First-principles data

crystal  space group  theory  result
F₆FeLiMn  #150  r2SCAN+U  cell volume V 310.5 Å³; number of atoms in the cell 27; volume per atom 11.50 Å³
Li₂Te  #129  SG4  cell volume V (6 atoms) 123.3 Å³
Hg₄STe₃  #156  Hartree-Fock  conventional cell volume 282.8 Å³; number of formula units Z 1
Al₂AuPt  #99  DFT-r2SCAN  conventional cell volume (4 atoms) 63.00 Å³
Pb₃STe₂  #71  DFT-r2SCAN  volume of the unit cell 385.1 Å³; number of formula units Z 2
Al5PAs3Sb  Imm2  PET-OMAD-S (machine-learned potential)  volume of the unit cell (20 atoms) 469.9 Å³
Co₈GeSi₇  #6  DFT-PBE  unit cell volume 189.8 Å³; number of formula units Z 1
CuMgPmSe₃  #11  DFT-r2SCAN  volume of the unit cell 266.0 Å³; number of atoms in the cell 12